compound  space group  experiment  theory  result
Cs2KAlF6  P1  -  r²SCAN  mass per unit volume 4.07 g/cm³; cohesive energy per atom 4.52 eV per atom
TlLaO3  P21/m  -  r²SCAN  mass per unit volume 7.07 g/cm³; cohesive energy per atom 5.11 eV per atom
CrAs2O7  P21/c  -  r2SCAN+U  mass per unit volume 3.39 g/cm³
Co3Pt4Cu  P4/mmm  -  r²SCAN  mass per unit volume 15.85 g/cm³; energy relative to competing phases 1 meV atom⁻¹; cohesive energy per atom 5.25 eV per atom; D(E_F) 0.65 per eV per atom
cubic K2Sn2O3  -  K2Sn2O3 (rhombohedral, R-3m): density 3.98 g/cm³  GGA-PBE  mass per unit volume 3.91 g/cm³; energy relative to competing phases -58 meV atom⁻¹; cohesive energy per atom 3.93 eV per atom
Ba3TiSi2O9  C2/c  -  r2SCAN+rVV10  mass per unit volume 4.17 g/cm³; cohesive energy per atom 6.42 eV per atom
VNiPt7  P312  -  r²SCAN  mass per unit volume 18.57 g/cm³; energy relative to competing phases 28 meV atom⁻¹; cohesive energy per atom 5.73 eV per atom; D(E_F) 1.01 per eV per atom
LiSi8  P-6m2  -  r²SCAN  mass per unit volume 2.32 g/cm³; energy relative to competing phases 106 meV atom⁻¹; cohesive energy per atom 4.27 eV per atom; D(E_F) 0.27 per eV per atom
Cu2CoRhO4  C2/m  -  r²SCAN  mass per unit volume 6.83 g/cm³; energy relative to competing phases 14 meV atom⁻¹; cohesive energy per atom 4.61 eV per atom
RbLuO2  R-3m  density 7.6 g/cm³  r²SCAN  mass per unit volume 7.47 g/cm³; energy relative to competing phases -98 meV atom⁻¹; cohesive energy per atom 5.64 eV per atom
CsBaAs  F-43m  -  r2SCAN+rVV10  mass per unit volume 4.37 g/cm³; energy relative to competing phases 185 meV atom⁻¹; cohesive energy per atom 2.86 eV per atom
RbLiWO4  Cc  -  r²SCAN  mass per unit volume 4.47 g/cm³; energy relative to competing phases 7 meV atom⁻¹; cohesive energy per atom 5.49 eV per atom
NaFe2F6  C2  -  r2SCAN+U  mass per unit volume 3.81 g/cm³
Na2MnF4  P4122  -  r²SCAN  mass per unit volume 2.98 g/cm³; energy relative to competing phases 23 meV atom⁻¹; cohesive energy per atom 4.19 eV per atom
CdSb2Br2  P-3m1  -  r2SCAN+D4  mass per unit volume 5.24 g/cm³; energy relative to competing phases 35 meV atom⁻¹
SrIrIn2  Cmcm  -  r²SCAN  mass per unit volume 8.71 g/cm³; energy relative to competing phases -43 meV atom⁻¹; cohesive energy per atom 3.96 eV per atom; D(E_F) 0.49 per eV per atom